Calculated properties

Formula & Space group & Theory & Result \\
\hline
monoclinic SbAsSe$_{3}$ & No. 11 & r2SCAN+rVV10 & hole density of states mass 2.3 m_e; effective density of valence states at 300 K 8.9e+19 per cm³; distance to the next valence band 0.20 eV \\
triclinic Te$_{2}$S$_{3}$Cl & No. 2 & r2SCAN+rVV10 & hole density of states mass 2.0 m_e; effective density of valence states at 300 K 7.1e+19 per cm³; distance to the next valence band 0.37 eV \\
GeTeSe & P1 & r2SCAN+rVV10 & hole density of states mass 1.5 m_e; effective density of valence states at 300 K 4.8e+19 per cm³; distance to the next valence band 0.44 eV \\
monoclinic TcCl$_{3}$ & No. 12 & r2SCAN+rVV10 & hole density of states mass 11 m_e; effective density of valence states at 300 K 9e+20 per cm³; distance to the next valence band of its spin 0.14 eV \\
monoclinic ZrSnS$_{4}$ & No. 12 & r2SCAN+rVV10 & hole density of states mass 2.5 m_e; effective density of valence states at 300 K 9.9e+19 per cm³; distance to the next valence band 0.12 eV \\
monoclinic SnGeS$_{3}$ & No. 14 & r2SCAN+rVV10 & hole density of states mass 0.87 m_e; effective density of valence states at 300 K 2e+19 per cm³; distance to the next valence band 0.19 eV \\
ZnMnCl4 & P2/m & r2SCAN+U+rVV10 & hole density of states mass 7.8 m_e; effective density of valence states at 300 K 5.4e+20 per cm³; distance to the next valence band of its spin 0.00 eV \\
monoclinic C$_{24}$H$_{18}$Cu$_{2}$I$_{2}$N$_{4}$O$_{3}$ & No. 5 & r2SCAN+rVV10 & hole density of states mass 4.1 m_e; effective density of valence states at 300 K 2.1e+20 per cm³; distance to the next valence band 0.18 eV \\
triclinic SbPS & No. 1 & r2SCAN+rVV10 & hole density of states mass 0.74 m_e; effective density of valence states at 300 K 1.6e+19 per cm³; distance to the next valence band 0.37 eV \\
monoclinic HgPoI & No. 12 & r2SCAN+rVV10 & hole density of states mass 0.92 m_e; effective density of valence states at 300 K 2.2e+19 per cm³; distance to the next valence band 0.73 eV \\
orthorhombic HgS & No. 59 & r2SCAN+rVV10 & hole density of states mass 0.57 m_e; effective density of valence states at 300 K 1.1e+19 per cm³; distance to the next valence band 0.04 eV \\
monoclinic PdSO$_{3}$ & No. 11 & r2SCAN+rVV10 & hole density of states mass 2.7 m_e; effective density of valence states at 300 K 1.1e+20 per cm³; distance to the next valence band 0.00 eV \\
C6H4Cl2N2NiO & P2/c & r2SCAN+rVV10 & hole density of states mass 4.7 m_e; effective density of valence states at 300 K 2.6e+20 per cm³; distance to the next valence band of its spin 0.28 eV \\